When BaAgAl₆ (P4/mmm) is calculated with r2SCAN, the plasma energy is 4.43 eV, the Fermi velocity vF (rms) is 7.53 ×10⁵ m/s, the ρ0 × λ is 20.4 ×10⁻¹⁶ Ω m², the plasma frequency along the direction where it is lowest is 3.10 eV, the highest plasma frequency ωp in any direction is 4.97 eV and the ρλ product along the best axis is 16.4 ×10⁻¹⁶ Ω m².
We ran r2SCAN on Sr₃PdAs₄ (Immm) (under biaxial strain of +1.2% in the (001) plane) and found that its electronic DOS in a window of about ±0.2 eV centered on the Fermi energy is 0.226 states/eV per atom, its strain energy per atom is 2.283 meV per atom and its average in-plane stress (tensile positive) is 1.111 GPa.
When Ni₂Cu₇Sn₃ (P3m1) (P = 5 GPa) is calculated with r2SCAN, the electronic DOS in a window of about ±0.4 eV centered on the Fermi energy is 0.295 states/eV per atom.
When BaLa₂Se₄ (I-42d) is calculated with r2SCAN+rVV10, the D_calc is 6.13 g/cc, the energy relative to the most stable decomposition products is -11 meV per atom and the energy of cohesion is 5.45 eV/atom.
We ran r2SCAN on Co₂GaGe₂ (P-3m1) and found that its Ge 4s electron count per atom (filled states) is 1.3, its centroid of the occupied Ge 4s PDOS (EF = 0) is -9.35 eV, its Ge 4p electron count per atom (filled states) is 2.7 and its centroid of the occupied Ge 4p PDOS (EF = 0) is -4.58 eV.
We ran r2SCAN on Sc₄Pt₂Sn (P6₃/mmc) and found that its mean Sc Bader volume is 11.7 Å^3, its mean Pt Bader volume is 29.8 Å^3 and its mean Sn Bader volume is 35.5 Å^3.
When Ag2MnGeTe4 (Pmn21) is calculated with r2SCAN+rVV10 shifted to the HSE06 gap, the computed E_onset − Eg is 0.10 eV, the direct-transition absorption coefficient α(589 nm) is 12 per μm and the ideal solar conversion efficiency of a 0.5 micron thick PV cell without phonon-assisted absorption is 28.4 %.
We ran r2SCAN on α-PbF₂ and found that its Fröhlich polaron constant α of conduction electrons is 4.63, its electron polaron binding energy Ep is 193 meV, its e⁻ polaron eff. mass is 2.8 m0, its valence-band Fröhlich constant is 6.64 and its average energy of the polar longitudinal-optic modes is 39 meV.
We ran r2SCAN on Ti₃SnB (Pm-3m) and found that its computed band gap including spin-orbit coupling is 0.00 eV.
When C₂H₄N₄S (P2₁/c) is calculated with r2SCAN+rVV10, the energy offset between the first and second valence bands is 0.00 eV.
We ran r2SCAN+rVV10 on CsK2Sb (Fm-3m) and found that its B0 is 16 GPa.
When Ni(111) (Fm-3m) on NiO(100) (Fm-3m) is calculated with r2SCAN+rVV10, the shortest interfacial contact distance is 2.06 Å and the interface dipole potential is 1.10 eV.
We ran r2SCAN on Ca₂ScPt₃Si₄ (P-4m2) and found that its unscreened free-electron (Drude) plasma energy is 4.25 eV, its unscreened plasma energy (minimum over polarisation directions) is 3.18 eV, its lowest plasmon energy is 16.88 eV, its −ε1/ε2 at 633 nm is 0.09, its solar absorptivity of the opaque material is 43 % and its T_vis of a 10 nm film is 29 %.
We ran HSE06+D3(BJ) on Hf₃TaS₄Se₄ (Cm) and found that its electronic DOS in a window of about ±0.4 eV centered on the Fermi energy is 0.210 states/eV per atom.
When BaSrHgSn (F-43m) is calculated with BEEF-vdW, the B0 is 26 GPa.
When the NbB(001) (Cmcm)/SrCuAs(10-10) (P6₃/mmc) interface is calculated with r2SCAN+rVV10 with HSE06 band edges (remark: this method failed a lab check: a barrier's change between two metals on one substrate), the n-SBH is 0.54 eV and the p-SBH is -0.02 eV.